crystal, functional, remark, result
TiN(001) on HfSi2(101) (C49 structure), r²SCAN+rVV10, -, ideal work of separation (W_sep) 1.58 J m-2; adhesion work (no more than twice the surface energy of the metal) 1.58 J m-2; equilibrium wetting angle θ_eq 97 degrees; metal–substrate distance 2.33 Å
"R-3 ZnSnF6(01-12)/P42/mnm MgF2(100), coincidence cell 2", r²SCAN+rVV10, -, separation work 0.608 J m-2; shortest interatomic distance across the interface 1.90 Å; dipole-induced potential shift at the interface 0.937 eV
Re(0001)/CoSi(110) interface, r²SCAN+rVV10, -, ideal work of separation (W_sep) 4.35 J m-2; adhesion work (no more than twice the surface energy of the metal) 4.35 J m-2; equilibrium wetting angle θ_eq 69 degrees; metal–substrate distance 1.69 Å
Im-3m Nb(100)/Fm-3m NdS(100), r²SCAN+rVV10, -, separation work 1.93 J m-2; shortest interatomic distance across the interface 2.51 Å; contact potential difference Φ(film) − Φ(substrate) 1.67 eV
Pm-3m YbIn(100)/I41/a SrWO4(001), r²SCAN+rVV10, this method failed a lab check: work of separation, separation work 2.04 J m-2
Pm-3m Ti3AlC(100)/F-43m AlSb(110), r²SCAN+rVV10, this method failed a lab check: work of separation, separation work 1.94 J m-2
I4/mmm Hf3Te2(001) on P4/nmm LaOBr(001), r²SCAN+rVV10, this method failed a lab check: work of separation, separation work 0.231 J m-2
Pnma MoO3(100) on R-3m Ba3V2O8(01-12), r²SCAN+rVV10, -, separation work 0.33 J m-2; shortest interatomic distance across the interface 2.57 Å; dipole-induced potential shift at the interface 0.90 eV
P63mc MgTe(10-10) on P-3m1 BaMg2Bi2(10-11), r²SCAN+rVV10, -, separation work 0.452 J m-2; shortest interatomic distance across the interface 2.89 Å; dipole-induced potential shift at the interface 1.13 eV
Fm-3m NiSi2(110) on Pnma YScO3(100), r²SCAN+rVV10, this method failed a lab check: work of separation, separation work 1.66 J m-2
Fm-3m Pb(100)/Fm-3m Pt(100), r²SCAN+rVV10, -, separation work 3.13 J m-2; shortest interatomic distance across the interface 2.61 Å; contact potential difference Φ(film) − Φ(substrate) -1.85 eV
Fm-3m TiN(100)/Pm-3m KZnF3(100), r²SCAN+rVV10, this method failed a lab check: work of separation, separation work 1.75 J m-2
R-3c Ga2O3(01-12)/R-3c RhF3(01-12), r²SCAN+rVV10, -, separation work 1.70 J m-2; shortest interatomic distance across the interface 1.84 Å; dipole-induced potential shift at the interface -2.33 eV
P21/c MoO2(010) on Pm-3m Fe4N(111), r²SCAN+rVV10, -, separation work 3.19 J m-2; shortest interatomic distance across the interface 1.92 Å; contact potential difference Φ(film) − Φ(substrate) 1.47 eV
Fm-3m SrF2(110)/Ia-3 La2O3(110), r²SCAN+rVV10, -, separation work 1.58 J m-2; shortest interatomic distance across the interface 2.42 Å; dipole-induced potential shift at the interface 0.13 eV
I4mm BaSrTi2O6(100) [perovskite (110)]/F-43m LuNiSb(110), r²SCAN+rVV10, -, separation work 1.81 J m-2; shortest interatomic distance across the interface 2.01 Å; dipole-induced potential shift at the interface 0.13 eV
P63/mmc WSe2(0001) on F-43m InP(110), r²SCAN+rVV10, -, separation work 0.265 J m-2; shortest interatomic distance across the interface 3.37 Å; dipole-induced potential shift at the interface -0.120 eV
Fm-3m BaO(100)/Pnnm FeAs2(101), r²SCAN+rVV10, -, separation work 0.863 J m-2; shortest interatomic distance across the interface 1.82 Å; dipole-induced potential shift at the interface -2.30 eV
R-3m KSmS2(10-14)/F-43m InP(110), r²SCAN+rVV10, -, separation work 0.618 J m-2; shortest interatomic distance across the interface 2.61 Å; dipole-induced potential shift at the interface -1.48 eV
P4132 Nb3Al2C(110)/I4/m Nb5Se4(100), r²SCAN+rVV10, -, separation work 1.80 J m-2; shortest interatomic distance across the interface 2.12 Å; contact potential difference Φ(film) − Φ(substrate) 0.19 eV
Mo(110)/C-terminated MoC(0001) interface, r²SCAN+rVV10, -, ideal work of separation (W_sep) 8.34 J m-2; adhesion work (no more than twice the surface energy of the metal) 6.74 J m-2; equilibrium wetting angle θ_eq 0 degrees; metal–substrate distance 1.39 Å
Fm-3m Rb2O(110) on Ia-3 Mg3P2(110), r²SCAN+rVV10, -, separation work 1.29 J m-2; shortest interatomic distance across the interface 1.86 Å; dipole-induced potential shift at the interface -2.66 eV
R-3m Al4C3(0001)/P42/mnm TiO2(110), r²SCAN+rVV10, -, separation work 0.94 J m-2; shortest interatomic distance across the interface 1.91 Å; dipole-induced potential shift at the interface -0.90 eV
P63/mmc Mg(10-10)/I41/amd YSi2(103), r²SCAN+rVV10, -, separation work 1.37 J m-2; shortest interatomic distance across the interface 2.56 Å; contact potential difference Φ(film) − Φ(substrate) -0.69 eV
Fm-3m Ca(100)/Pmc21 AlInN2(100) [wurtzite (11-20)], r²SCAN+rVV10, this method failed a lab check: work of separation, separation work 2.78 J m-2
"P42/mnm RuO2(100) on Im-3m Na(100), fit 3", r²SCAN+rVV10, -, separation work 2.35 J m-2; shortest interatomic distance across the interface 2.16 Å; contact potential difference Φ(film) − Φ(substrate) 3.25 eV
Y(0001)/LiNbO3(11−20) interface, r²SCAN+rVV10, the interface didn't stay intact; this method failed its lab check, ideal work of separation (W_sep) 2.45 J m-2; adhesion work (no more than twice the surface energy of the metal) 2.42 J m-2; equilibrium wetting angle θ_eq 0 degrees
Ru(0001)/Li3PO4(110) interface, r²SCAN+rVV10, this method failed a lab check: a work of adhesion's change between two substrates, ideal work of separation (W_sep) 0.76 J m-2; adhesion work (no more than twice the surface energy of the metal) 0.76 J m-2; equilibrium wetting angle θ_eq 140 degrees
NiAl(110)/Ga-terminated Ti2GaC(0001) interface, r²SCAN+rVV10, -, ideal work of separation (W_sep) 2.79 J m-2; adhesion work (no more than twice the surface energy of the metal) 2.79 J m-2; equilibrium wetting angle θ_eq 66.7 degrees; metal–substrate distance 2.10 Å
Cmc21 MoP2(021)/R3m Sb2TeSe2(0001), r²SCAN+rVV10, this method failed a lab check: work of separation, separation work 0.91 J m-2
I4/mcm CuAl2(110) on F-43m InAs(110), r²SCAN+rVV10, this method failed a lab check: work of separation, separation work 1.13 J m-2
I41/amd GdVO4(110)/P63mc ZnO(10-10), r²SCAN+rVV10, -, separation work 0.856 J m-2; shortest interatomic distance across the interface 1.98 Å; dipole-induced potential shift at the interface 0.0468 eV